{"compound": "Hf2VSi2", "space_group": "P4/mbm", "method": "OFR2", "cell volume V [Å³]": 161.4, "number of formula units Z": 2, "volume per atom [Å³]": 16.14}
{"compound": "barium titanium sulfide", "space_group": "R-3c", "method": "HSE06 hybrid DFT", "cell volume V (hexagonal axes) [Å³]": 661.9, "number of atoms in the cell": 30}
{"compound": "Cu4Ba2SrCaBi4", "space_group": "C2/m", "method": "DFT (PBEsol)", "cell volume V (24 atoms) [Å³]": 656.3}
{"compound": "monoclinic trinickel tetraselenide", "method": "SevenNet-l3i5 (machine-learned potential)", "cell volume V [Å³]": 234.7, "number of formula units Z": 2}
{"compound": "ordered Ga0.2Al0.8Sb", "space_group": "R3m", "method": "DFT (PBEsol)", "cell volume V (hexagonal axes) [Å³]": 871.6, "number of atoms in the cell": 30, "volume per atom [Å³]": 29.05}
{"compound": "hafnium zirconium titanium nitride HfZrTiN3", "space_group": "P3m1", "method": "r2SCAN meta-GGA", "cell volume V (Z = 1) [Å³]": 66.43, "volume per atom [Å³]": 11.07}
{"compound": "sodium lithium gold bromide NaLi3Au4Br8", "space_group": "R-3m", "method": "HSE06 hybrid DFT", "cell volume V (hexagonal axes) [Å³]": 1410, "number of formula units Z": 3}
{"compound": "Ta-Mo compound TaMo", "space_group": "Pm-3m", "method": "DFT (PBE)", "cell volume V (Z = 1) [Å³]": 33.79}
{"compound": "V7O5", "space_group": "I4/mmm", "method": "r2SCAN meta-GGA", "cell volume V (24 atoms) [Å³]": 249.1}
{"compound": "Ru-Co compound RuCo", "space_group": "Pm", "method": "SevenNet-l3i5 (machine-learned potential)", "cell volume V (8 atoms) [Å³]": 99.01, "volume per atom [Å³]": 12.38}
{"compound": "Hf-Rh-Ir compound Hf4RhIr3", "space_group": "I4/mmm", "method": "r2SCAN meta-GGA", "cell volume V (Z = 2) [Å³]": 280.2}
{"compound": "Hf3C2S", "space_group": "P6_3/mmc", "method": "r2SCAN meta-GGA", "cell volume V (Z = 2) [Å³]": 169.2}
{"compound": "CdZnGeO4", "space_group": "Pmma", "method": "MACE-MPA-0+D3(BJ) (machine-learned potential)", "cell volume V [Å³]": 167.8, "number of atoms in the cell": 14}
{"compound": "lithium tantalum niobium oxide Li2TaNbO6", "space_group": "Amm2", "method": "revPBE", "cell volume V [Å³]": 297.8, "number of formula units Z": 2}
{"compound": "calcium silver tin nitride Ca4AgSnN2", "space_group": "Amm2", "method": "DFT (PBEsol)", "cell volume V (Z = 2) [Å³]": 330.6}
{"compound": "barium ruthenium phosphide BaRu2P2", "space_group": "Fmmm", "method": "HSE12+SOC", "cell volume V [Å³]": 390.9, "number of formula units Z": 4}